Calculated properties

1. Ag₅S₂F (Cm, #8): r²SCAN compression modulus 66 GPa
2. VNi15Si4 (P4/mmm): r²SCAN width of the hyperbolic region 0.00 eV, interband ε_2 averaged over 800–2500 nm 55